{"formula": "MoMg2O5", "sg": "Cmcm", "xc": "GGA-PBEsol", "unit cell volume (Z = 4) [Å³]": 380.1, "volume per atom [Å³]": 11.88}
{"formula": "NiAg2Hg", "sg": "C2/m", "xc": "GGA-PBE", "unit cell volume (8 atoms) [Å³]": 135.9}
{"formula": "CsHBr2", "sg": "R-3m", "xc": "r2SCAN meta-GGA", "unit cell volume (hexagonal axes) [Å³]": 418.0, "number of formula units Z": 3}
{"formula": "SbSBr", "sg": "C2/m", "xc": "rVV10", "unit cell volume (12 atoms) [Å³]": 333.5}
{"formula": "CaBaH3", "sg": "Pm-3m", "xc": "r2SCAN meta-GGA", "unit cell volume (Z = 1) [Å³]": 88.00}
{"formula": "Zn2AuTi", "sg": "P4/mmm", "xc": "HISS+SOC", "unit cell volume (4 atoms) [Å³]": 62.43, "volume per atom [Å³]": 15.61}
{"formula": "H2ZrTeO6", "sg": "R-3", "xc": "PET-MAD-S 1.6 (machine-learned potential)", "unit cell volume (hexagonal axes) [Å³]": 275.4, "number of formula units Z": 3, "volume per atom [Å³]": 9.179}
{"formula": "BaB2C5", "sg": "Pm", "xc": "r2SCAN meta-GGA", "unit cell volume [Å³]": 214.9, "number of formula units Z": 2}
{"formula": "Ga2PtRh4Fe", "sg": "P4/mmm", "xc": "PET-OMat-S (machine-learned potential)", "unit cell volume [Å³]": 110.9, "number of formula units Z": 1, "volume per atom [Å³]": 13.87}
{"formula": "CrP2N5", "sg": "P-1", "xc": "r2SCAN+rVV10", "unit cell volume (48 atoms) [Å³]": 615.4}
{"formula": "SnW13V3As", "sg": "P4mm", "xc": "r2SCAN meta-GGA", "unit cell volume [Å³]": 281.2, "number of atoms in the cell": 18}
{"formula": "InCsCl3", "sg": "Fm-3m", "xc": "r2SCAN+rVV10", "unit cell volume [Å³]": 1295, "number of atoms in the cell": 40}
{"formula": "RuRb4O4", "sg": "C2/m", "xc": "GGA-PBEsol", "unit cell volume [Å³]": 375.8, "number of formula units Z": 2, "volume per atom [Å³]": 20.88}
{"formula": "YBaBS4", "sg": "P21/m", "xc": "r2SCAN meta-GGA", "unit cell volume (Z = 2) [Å³]": 310.9}
{"formula": "Ga3Mg", "sg": "Pm-3m", "xc": "vdW-DF3-opt2", "unit cell volume [Å³]": 73.12, "number of atoms in the cell": 4}
{"formula": "W2InScO8", "sg": "P-3m1", "xc": "r2SCAN meta-GGA", "unit cell volume [Å³]": 215.9, "number of formula units Z": 1, "volume per atom [Å³]": 17.99}
{"formula": "InY8Sb3Te4", "sg": "R-3m", "xc": "MACE-MPA-0 (machine-learned potential)", "unit cell volume (hexagonal axes, Z = 3) [Å³]": 1438, "volume per atom [Å³]": 29.96}
{"formula": "Ta2Lu4O11", "sg": "C2/m", "xc": "GGA-PBE", "unit cell volume [Å³]": 417.2, "number of atoms in the cell": 34}
{"formula": "InCd2AgSe4", "sg": "I-42m", "xc": "r2SCAN+rVV10", "unit cell volume [Å³]": 448.0, "number of atoms in the cell": 16}
{"formula": "Ag2CdGeS3Te", "sg": "Cm", "xc": "HSE06 hybrid DFT", "unit cell volume [Å³]": 403.4, "number of atoms in the cell": 16, "volume per atom [Å³]": 25.21}
{"formula": "Ag6La2Ca", "sg": "P6/mmm", "xc": "GGA-PBEsol", "unit cell volume (9 atoms) [Å³]": 207.8}
{"formula": "YGa", "sg": "Cmcm", "xc": "MACE-MPA-0 (machine-learned potential)", "unit cell volume [Å³]": 192.7, "number of atoms in the cell": 8}
{"formula": "Au2AgInSn", "sg": "P-6m2", "xc": "MACE-MPA-0 (machine-learned potential)", "unit cell volume [Å³]": 233.5, "number of formula units Z": 2}
{"formula": "NiCoSi2", "sg": "P21", "xc": "DFT-LDA", "unit cell volume (8 atoms) [Å³]": 84.49}
{"formula": "ReRb2CsO4", "sg": "I-4", "xc": "r2SCAN meta-GGA", "unit cell volume [Å³]": 353.6, "number of formula units Z": 2}
{"formula": "SrLiAs", "sg": "P-6m2", "xc": "PBEsol+D3", "unit cell volume (Z = 1) [Å³]": 69.39}
{"formula": "SnRh3", "sg": "Pm-3m", "xc": "MACE-MPA-0 (machine-learned potential)", "unit cell volume [Å³]": 61.90, "number of atoms in the cell": 4}
{"formula": "HfZr2PbO8", "sg": "I-42m", "xc": "r2SCAN+rVV10", "unit cell volume (Z = 2) [Å³]": 277.6}
{"formula": "La2NSeF", "sg": "C2/m", "xc": "r2SCAN meta-GGA", "unit cell volume (Z = 4) [Å³]": 442.4}
{"formula": "InCaN", "sg": "P4/nmm", "xc": "GGA-PBEsol", "unit cell volume [Å³]": 107.3, "number of formula units Z": 2}
{"formula": "Al3GaY3P7", "sg": "R3m", "xc": "PET-MAD-S 1.6 (machine-learned potential)", "unit cell volume (hexagonal axes, Z = 3) [Å³]": 1042}
{"formula": "BaCuGaP2", "sg": "I-4m2", "xc": "PET-OMat-S (machine-learned potential)", "unit cell volume (10 atoms) [Å³]": 208.5, "volume per atom [Å³]": 20.85}